Formula & Symmetry & Case & Functional & Electronic specific-heat coefficient γ [mJ/(mol K²)] \\
\hline
TaRhCoPt & Pmmm & uniaxial strain ε = -0.5% along [001] & PBEsol+DMFT & 12.804 \\
Ti6Zn7 & R-3m & - & PBEsol+DMFT & 46.60 \\
TaNbO4 & R3m & - & PBEsol+DMFT & 11.592 \\
RuGe & Pm-3m & - & PBEsol+DMFT & 0.964 \\